Ir4 Lu5 Si10 (P4/mbm) was studied in DFT-r2SCAN, where its PDOS(E$_{F}$) of lutetium 5d orbitals per eV per atom of Lu equals 0.45, its PDOS(E$_{F}$) of lutetium 4f orbitals per eV per atom of Lu equals 0.004, its PDOS(E$_{F}$) of iridium 5d orbitals per eV per atom of Ir equals 0.31 and its PDOS(E$_{F}$) of silicon 3p orbitals per eV per atom of Si equals 0.22.
BaSrZnAl (R3m) was studied in WC, where its near-Fermi-level density of states (DOS, window half-width ≈ 0.2 eV) equals 1.125 states/eV per atom and its average Fermi velocity equals 2.323 10⁵ m/s.
$\mathrm{O_{F}}$ in Au1 F4 Li1 (C2/c) (on the 8f position with (x, y, z) = (0.11, 0.1, 0.68)) was studied in r2SCAN with HSE06 band edges, where its zero-phonon line energy E$_{ZPL}$ for capture of a hole by the defect with charge -1 equals 3.57 eV, its reorganization energy for hole capture by the q = -1 defect equals 0.69 eV, its mean energy of the phonons coupled to hole capture by a centre of charge -1 equals 54 meV, its lower bound on the HR factor for hole capture at charge -1 equals 12.7, its crossing-point barrier for nonradiative multiphonon hole capture by the center in charge state -1 equals 3.02 eV and its E$_{em}$ (radiative h⁺ capture, initial charge -1) equals 2.88 eV.
B6 Sc2 Ti1 (P6/mmm) was studied in DFT-r2SCAN, where its calculated density equals 3.934 g/cm^3, its average nearest-neighbor distance ⟨d$_{NN}$⟩ equals 2.002 Å, its cell parameter a equals 5.375 Å, its c lattice constant equals 3.419 Å and its mean distance d$_{avg}$ of the 12 nearest atoms from the Ti site equals 2.457 Å.
Fe1 Ru1 Si2 (Pmma) was studied in DFT-r2SCAN, where its small-sphere absorption in water over the 400–700 nm range equals 10 μm²/μm³ and its small-sphere absorption in water over the 700–1350 nm range equals 7.0 μm²/μm³.
Within MACE-MPA-0 (machine-learned potential), C3 Hf1 Si1 Ta3 (R3m) (remark: without LO-TO splitting) is found to have a top zone-centre optical mode of 629 1/cm.
Pu1 S4 Sr2 (Pbam) was studied in r2SCAN+rVV10, where its electron effective mass along b equals 2.5 m_e, its electron effective mass along c equals 3.3 m_e and its m$_{e}$* along a equals 6.8 m_e.
Within DFT-r2SCAN, Bi6 O20 P4 Sr1 (P-1) is found to have a maximum phonon frequency of 1116 1/cm, a highest zone-center longitudinal optical phonon frequency of 1115 1/cm, a centroid of the phonon DOS of 401 1/cm, a Debye temperature from the first moment of the phonon density of states of 770 K, a width of the largest phonon bandgap of 323 1/cm and an E$_{ZPE}$ of 74.6 meV atom⁻¹.
Ca8Zn2P (C2/m) was studied in DFT-r2SCAN, where its worst-axis ρ$_{0λ}$ equals 57.4 ×10⁻¹⁶ Ω m² and its spin polarization of the current equals 7 %.
Within DFT-PBEsol, Zr5Cr (Cmmm) (remark: doubtful: it relaxed to a cell whose proportions differ from the given one's by over 8%) is found to have a near-Fermi-level density of states (DOS, window half-width ≈ 0.2 eV) of 1.323 states/eV per atom, a DOS spin polarization near E$_{F}$ of -11.20 %, a Hill-averaged shear modulus G$_{H}$ of 34.58 GPa, a VRH-averaged elastic modulus E of 93.45 GPa, a maximum local spin moment of 0.342 Bohr magnetons and a VRH Poisson's ratio of 0.351.
Within r2SCAN+rVV10, Br1 Ca1 Te1 Tl1 (R3m) is found to have an electron effective mass m* of 1.30 m_e.
Within DFT-HSE06, the (100) facet of In1 Na3 O8 P2 (C2/m) (terminated by half a layer of O, with Na beneath, from the bulk band edges) is found to have an E$_{vac}$ − E$_{VBM}$ of 8.1 eV.
Within r2SCAN+rVV10 with HSE06 band edges, PtS2 on HfS2 (remark: this method failed a lab check: barrier for holes) is found to have a valence band offset ΔE$_{v}$ (positive if lower in PtS$_{2}$) of 0.033 eV.
Li2Ba2Se3 (R-3m) was studied in an optimally tuned hybrid (PBE-based, with a spin-orbit correction), where its computed E$_{g}$,dir − E$_{g}$,fund (OT hybrid functional) equals 0.32 eV.
Ga1 Pd9 Sn2 (P4/mmm) was studied in DFT-r2SCAN, where its interband ε$_{2}$ at 0.5 eV equals 28, its interband ε$_{2}$ at 0.75 eV equals 27, its interband ε$_{2}$ at 1 eV equals 27, its interband ε$_{2}$ at 1.25 eV equals 43, its interband ε$_{2}$ at 1.5 eV equals 52 and its interband ε$_{2}$ at 2 eV equals 35.
Within DFT-r2SCAN, largely disordered PtZr on top of HfSiO$_{4}$ (remark: a learned potential made the glass) is found to have a vacuum work function of the separated metal slab of 3.468 eV and a work per unit area to separate the interface without relaxation of 2.475 J/m^2.
Within r2SCAN+rVV10, hexagonal BaZrSe$_{3}$ is found to have an ε$_{1}$ at 633 nm of 9.9 and an optical dielectric constant (imaginary part, 633 nm) of 3.2.
Ni5 Sn1 (P-62m) was studied in DFT-HSE06 (remark: doubtful: the cell isn't fully relaxed), where its near-Fermi-level density of states (DOS, window half-width ≈ 0.2 eV) equals 0.315 states/eV per atom, its DOS spin polarization near E$_{F}$ equals -13.98 % and its maximum local spin moment equals 0.850 Bohr magnetons.
Within DFT-r2SCAN, Dy1 In1 Rh1 (P-62m) is found to have an elastic modulus c$_{11}$ of 149 GPa, an elastic modulus c$_{12}$ of 96.5 GPa, an elastic modulus c$_{13}$ of 90.6 GPa, an elastic modulus c$_{33}$ of 130 GPa and an elastic modulus c$_{44}$ of 45.7 GPa.
Within r2SCAN+U, Co2 F8 Sb1 Sr1 (P-1) is found to have a m(Co) of 2.25 Bohr magnetons.
Pt7Ag4 (C2/m) was studied in DFT-r2SCAN, where its density of states at the Fermi level with spin-orbit coupling equals 0.77 per eV per atom.
Within r2SCAN and r2SCAN+rVV10, F2 Ge1 O1 Sn1 (C2/m) is found to have a highest polar LO phonon frequency of 697 1/cm.
Within r2SCAN+rVV10 with HSE06 band edges, the Gd$_{2}$Ti$_{2}$O$_{7}$ (110)/CuBSe$_{2}$ (110) interface (remark: 4f levels left out) is found to have a valence band offset ΔE$_{v}$ (positive if lower in CuBSe$_{2}$) of -3.25 eV and a conduction band offset ΔE$_{c}$ (positive if lower in CuBSe$_{2}$) of -1.10 eV.
Within r2SCAN+U+rVV10, pyrochroite Mn(OH)$_{2}$ (P-3m1) is found to have a total magnetic moment per atom of 0.0 Bohr magnetons per atom.
$\mathrm{F_{Te}}$ in Mg2 Se1 Te1 (Cm) (on the 2a site, fractional coordinates 0.43, 0, 0.8) was studied in r2SCAN+rVV10 with HSE06 band edges, where its free-to-bound emission linewidth at 300 K (hole capture in charge state 0) equals 0.60 eV.
AgAlO2 (I-42d) was studied in DFT-r2SCAN, where its m*$_{DOS}$ (electrons) equals 0.37 m_e, its effective DOS N$_{c}$ (T = 300 K) equals 5.7e+18 cm⁻³, its E$_{CB2}$ − E$_{CB1}$ equals 4.67 eV, its hole effective mass m$_{h}$* equals 3.2 m_e, its hole density-of-states effective mass equals 12 m_e and its N$_{V}$ (300 K) equals 1.1e+21 cm⁻³.
Ca2 N1 Ni1 Pd1 (P4/mmm) was studied in DFT-r2SCAN, where its number of electrons in occupied 3d states per Ni atom equals 8.7, its DOS-weighted average of E − E$_{F}$ over occupied Ni 3d states equals -2.27 eV, its number of electrons in occupied 4d states per Pd atom equals 9.7, its DOS-weighted average of E − E$_{F}$ over occupied Pd 4d states equals -2.40 eV, its number of electrons in occupied 2p states per N atom equals 4.6 and its DOS-weighted average of E − E$_{F}$ over occupied N 2p states equals -4.21 eV.
Within optB88-vdW, Ba3 Se4 Sr3 Te2 (C2) is found to have a computed smallest direct gap of 2.388 eV.
Within r2SCAN+rVV10, Ba4PdAu (C2/c) is found to have a formation enthalpy of -0.4 eV atom⁻¹.
F9 Mn2 Rb3 Zn1 (P-3m1) was studied in r2SCAN+U, where its absolute value of the nuclear quadrupole coupling constant of manganese equals 0.593 MHz and its position of the highest-frequency peak in the manganese NQR spectrum equals 0.178 MHz.
Within DFT-HSE06, B4 Cu3 O11 Pb2 (P2/c) is found to have a computed min. direct gap of 3.99 eV and a computed band-gap energy (incl. SOC) of 3.91 eV.
Fe1 S5 Ta2 (Cmcm) was studied in DFT-HSE06, where its computed VBM–CBM gap equals 0.0 eV.